DFT results

We ran r2SCAN+rVV10 on Hg3Te2S (space group Cmc21) and found that its electrons per atom (filled shells, Hg 5d) is 10, its band centre from the Fermi level (filled shells, Hg 5d) is -6.91 eV, its electrons per atom (filled shells, Te 5s) is 1.9, its band centre from the Fermi level (filled shells, Te 5s) is -11.21 eV, its electrons per atom (filled shells, Te 5p) is 4.8 and its band centre from the Fermi level (filled shells, Te 5p) is -2.32 eV. When Al$_4$Ir$_5$Fe (space group P4/mmm) is calculated with r2SCAN meta-GGA, the electrons per atom (filled shells, Fe 3d) is 6.4, the band centre from the Fermi level (filled shells, Fe 3d) is -4.14 eV, the electrons per atom (filled shells, Ir 5d) is 8.2, the band centre from the Fermi level (filled shells, Ir 5d) is -3.98 eV, the electrons per atom (filled shells, Al 3p) is 2.2 and the band centre from the Fermi level (filled shells, Al 3p) is -5.55 eV. We ran r2SCAN meta-GGA on TiZr$_5$ (space group Amm2) and found that its electrons per atom (filled shells, Zr 4d) is 3.1, its band centre from the Fermi level (filled shells, Zr 4d) is -1.59 eV, its electrons per atom (filled shells, Ti 3d) is 2.8 and its band centre from the Fermi level (filled shells, Ti 3d) is -1.25 eV. When AuNiBa$_5$ (space group C2/c) is calculated with r2SCAN meta-GGA, the electrons per atom (filled shells, Ba 5p) is 6.0, the band centre from the Fermi level (filled shells, Ba 5p) is -14.52 eV, the electrons per atom (filled shells, Ni 3d) is 9.2, the band centre from the Fermi level (filled shells, Ni 3d) is -1.62 eV, the electrons per atom (filled shells, Au 5d) is 9.8 and the band centre from the Fermi level (filled shells, Au 5d) is -4.66 eV. We ran r2SCAN meta-GGA on Al$_5$Cu$_2$Sr (space group Immm) and found that its electrons per atom (filled shells, Cu 3d) is 9.7, its band centre from the Fermi level (filled shells, Cu 3d) is -4.19 eV, its electrons per atom (filled shells, Al 3p) is 2.4 and its band centre from the Fermi level (filled shells, Al 3p) is -3.53 eV. When CsH$_5$P$_2$O$_6$ (space group C2/c) is calculated with r2SCAN meta-GGA, the electrons per atom (filled shells, O 2p) is 5.0 and the band centre from the valence band top (filled shells, O 2p) is -2.28 eV. When RhLiNaCl$_6$ (space group P$\bar{3}$1c) is calculated with r2SCAN meta-GGA, the electrons per atom (filled shells, Rh 4d) is 7.4, the band centre from the Fermi level (filled shells, Rh 4d) is -2.81 eV, the electrons per atom (filled shells, Cl 3p) is 5.4 and the band centre from the Fermi level (filled shells, Cl 3p) is -2.11 eV. When CdTl$_2$K$_2$F$_6$ (space group C2/m) is calculated with r2SCAN meta-GGA, the electrons per atom (filled shells, Cd 4d) is 9.9, the band centre from the valence band top (filled shells, Cd 4d) is -5.77 eV, the electrons per atom (filled shells, F 2p) is 5.7 and the band centre from the valence band top (filled shells, F 2p) is -2.27 eV. When FeZr$_3$N (space group Cmcm) is calculated with r2SCAN meta-GGA, the electrons per atom (filled shells, Zr 4d) is 2.9, the band centre from the Fermi level (filled shells, Zr 4d) is -2.02 eV, the electrons per atom (filled shells, Fe 3d) is 6.8, the band centre from the Fermi level (filled shells, Fe 3d) is -2.05 eV, the electrons per atom (filled shells, N 2p) is 4.1 and the band centre from the Fermi level (filled shells, N 2p) is -4.63 eV. We ran r2SCAN meta-GGA on Ti3TaNi2 (space group P4/mmm) and found that its electrons per atom (filled shells, Ti 3d) is 2.9, its band centre from the Fermi level (filled shells, Ti 3d) is -2.05 eV, its electrons per atom (filled shells, Ta 5d) is 4.1, its band centre from the Fermi level (filled shells, Ta 5d) is -1.97 eV, its electrons per atom (filled shells, Ni 3d) is 8.8 and its band centre from the Fermi level (filled shells, Ni 3d) is -2.55 eV. When Y$_3$Si$_2$O$_6$Cl$_5$ (space group C2/m) is calculated with r2SCAN meta-GGA, the electrons per atom (filled shells, Cl 3p) is 5.5 and the band centre from the valence band top (filled shells, Cl 3p) is -1.18 eV. We ran r2SCAN meta-GGA on In$_2$Sr$_3$O$_6$ (space group I4/mmm) and found that its electrons per atom (filled shells, In 5s) is 0.6, its band centre from the valence band top (filled shells, In 5s) is -5.18 eV, its electrons per atom (filled shells, In 5p) is 0.8, its band centre from the valence band top (filled shells, In 5p) is -2.95 eV, its electrons per atom (filled shells, O 2p) is 5.2 and its band centre from the valence band top (filled shells, O 2p) is -1.76 eV. When ZrCuBiS$_4$ (space group Imma) is calculated with r2SCAN meta-GGA, the electrons per atom (filled shells, S 3p) is 4.7 and the band centre from the valence band top (filled shells, S 3p) is -3.20 eV. We ran r2SCAN+rVV10 on InY$_2$Se (space group Cmcm) and found that its electrons per atom (filled shells, Y 4d) is 2.1, its band centre from the Fermi level (filled shells, Y 4d) is -2.50 eV, its electrons per atom (filled shells, In 5s) is 1.1, its band centre from the Fermi level (filled shells, In 5s) is -5.78 eV, its electrons per atom (filled shells, In 5p) is 2.4 and its band centre from the Fermi level (filled shells, In 5p) is -1.96 eV. We ran r2SCAN meta-GGA on Ba2RhPd3Sb4 (space group P-4m2) and found that its electrons per atom (filled shells, Sb 5s) is 1.7, its band centre from the Fermi level (filled shells, Sb 5s) is -9.62 eV, its electrons per atom (filled shells, Sb 5p) is 3.7 and its band centre from the Fermi level (filled shells, Sb 5p) is -3.21 eV. When Zn$_{17}$ScLa (space group R3m) is calculated with r2SCAN meta-GGA, the electrons per atom (filled shells, La 5d) is 3.5, the band centre from the Fermi level (filled shells, La 5d) is -2.19 eV, the electrons per atom (filled shells, La 4f) is 0.2, the band centre from the Fermi level (filled shells, La 4f) is -1.78 eV, the electrons per atom (filled shells, Sc 3d) is 2.3 and the band centre from the Fermi level (filled shells, Sc 3d) is -1.51 eV. When Ni$_4$La$_2$GeSi$_3$ (space group P$\bar{4}$m2) is calculated with r2SCAN meta-GGA, the electrons per atom (filled shells, La 5d) is 2.4, the band centre from the Fermi level (filled shells, La 5d) is -2.89 eV, the electrons per atom (filled shells, La 4f) is 0.2, the band centre from the Fermi level (filled shells, La 4f) is -1.97 eV, the electrons per atom (filled shells, Ni 3d) is 8.8 and the band centre from the Fermi level (filled shells, Ni 3d) is -2.14 eV. We ran r2SCAN meta-GGA on Ba2Au3ZnGe4 (space group P-4m2) and found that its electrons per atom (filled shells, Ba 5p) is 6.0, its band centre from the Fermi level (filled shells, Ba 5p) is -13.41 eV, its electrons per atom (filled shells, Au 5d) is 9.6, its band centre from the Fermi level (filled shells, Au 5d) is -5.00 eV, its electrons per atom (filled shells, Zn 3d) is 10 and its band centre from the Fermi level (filled shells, Zn 3d) is -7.37 eV. We ran r2SCAN meta-GGA on YScIrCu (space group F-43m) and found that its electrons per atom (filled shells, Cu 3d) is 9.7 and its band centre from the Fermi level (filled shells, Cu 3d) is -3.24 eV. When Ag$_2$Pt$_4$Pd$_3$ (space group P3m1) is calculated with r2SCAN meta-GGA, the electrons per atom (filled shells, Pd 4d) is 9.3, the band centre from the Fermi level (filled shells, Pd 4d) is -2.47 eV, the electrons per atom (filled shells, Pt 5d) is 9.0, the band centre from the Fermi level (filled shells, Pt 5d) is -3.06 eV, the electrons per atom (filled shells, Ag 4d) is 9.9 and the band centre from the Fermi level (filled shells, Ag 4d) is -4.47 eV. When GaZn$_3$Au$_8$Ca$_2$ (space group C222) is calculated with r2SCAN meta-GGA, the electrons per atom (filled shells, Ga 4p) is 2.8 and the band centre from the Fermi level (filled shells, Ga 4p) is -4.05 eV. When Zn$_5$NiY$_6$ (space group Cmmm) is calculated with r2SCAN meta-GGA, the electrons per atom (filled shells, Y 4d) is 2.5, the band centre from the Fermi level (filled shells, Y 4d) is -1.84 eV, the electrons per atom (filled shells, Ni 3d) is 8.9, the band centre from the Fermi level (filled shells, Ni 3d) is -1.82 eV, the electrons per atom (filled shells, Zn 3d) is 9.9 and the band centre from the Fermi level (filled shells, Zn 3d) is -7.27 eV. We ran r2SCAN meta-GGA on Co$_2$ZrY$_2$ (space group P4/mbm) and found that its electrons per atom (filled shells, Y 4d) is 2.1, its band centre from the Fermi level (filled shells, Y 4d) is -1.72 eV, its electrons per atom (filled shells, Zr 4d) is 3.1, its band centre from the Fermi level (filled shells, Zr 4d) is -1.62 eV, its electrons per atom (filled shells, Co 3d) is 7.9 and its band centre from the Fermi level (filled shells, Co 3d) is -1.86 eV. When La2Zn5Si (space group Cmcm) is calculated with r2SCAN meta-GGA, the electrons per atom (filled shells, Si 3p) is 3.5 and the band centre from the Fermi level (filled shells, Si 3p) is -2.19 eV. When IrCoLa$_2$ (space group Amm2) is calculated with r2SCAN meta-GGA, the electrons per atom (filled shells, Ir 5d) is 8.1 and the band centre from the Fermi level (filled shells, Ir 5d) is -2.49 eV. We ran r2SCAN meta-GGA on K2NaPaO4 (space group P2/m) and found that its electrons per atom (filled shells, O 2p) is 4.9 and its band centre from the valence band top (filled shells, O 2p) is -1.68 eV. When Ga$_2$Sc$_2$Y$_2$O (space group I4/mmm) is calculated with r2SCAN meta-GGA, the electrons per atom (filled shells, Ga 4p) is 2.8, the band centre from the Fermi level (filled shells, Ga 4p) is -1.67 eV, the electrons per atom (filled shells, O 2p) is 4.9 and the band centre from the Fermi level (filled shells, O 2p) is -6.69 eV. We ran r2SCAN meta-GGA on Pd$_3$RhSr$_2$As$_4$ (space group P$\bar{4}$m2) and found that its electrons per atom (filled shells, Rh 4d) is 8.5, its band centre from the Fermi level (filled shells, Rh 4d) is -2.43 eV, its electrons per atom (filled shells, Pd 4d) is 9.3, its band centre from the Fermi level (filled shells, Pd 4d) is -3.54 eV, its electrons per atom (filled shells, As 4s) is 1.7 and its band centre from the Fermi level (filled shells, As 4s) is -11.44 eV. When MoSnKF$_6$ (space group P3) is calculated with r2SCAN+U, the electrons per atom (filled shells, K 3p) is 6.0, the band centre from the valence band top (filled shells, K 3p) is -11.81 eV, the electrons per atom (filled shells, Sn 5s) is 1.8, the band centre from the valence band top (filled shells, Sn 5s) is -3.62 eV, the electrons per atom (filled shells, Sn 5p) is 0.8 and the band centre from the valence band top (filled shells, Sn 5p) is -4.26 eV. We ran r2SCAN+rVV10 on ZnSrAsI (space group R$\bar{3}$m) and found that its electrons per atom (filled shells, Zn 3d) is 10, its band centre from the valence band top (filled shells, Zn 3d) is -6.94 eV, its electrons per atom (filled shells, As 4s) is 1.8, its band centre from the valence band top (filled shells, As 4s) is -10.49 eV, its electrons per atom (filled shells, As 4p) is 4.8 and its band centre from the valence band top (filled shells, As 4p) is -2.21 eV. We ran r2SCAN meta-GGA on RuMnAs (space group P$\bar{6}$2m) and found that its electrons per atom (filled shells, Mn 3d) is 5.5, its band centre from the Fermi level (filled shells, Mn 3d) is -3.40 eV, its electrons per atom (filled shells, Ru 4d) is 7.5, its band centre from the Fermi level (filled shells, Ru 4d) is -2.71 eV, its electrons per atom (filled shells, As 4s) is 1.6 and its band centre from the Fermi level (filled shells, As 4s) is -12.79 eV. When PuYTl$_2$S$_4$ (space group P2/m) is calculated with r2SCAN+rVV10, the electrons per atom (filled shells, Tl 6s) is 1.9, the band centre from the valence band top (filled shells, Tl 6s) is -4.83 eV, the electrons per atom (filled shells, Tl 6p) is 0.9, the electrons per atom (filled shells, Y 4d) is 1.7, the electrons per atom (filled shells, Pu 6d) is 2.0 and the electrons per atom (filled shells, Pu 5f) is 5.3.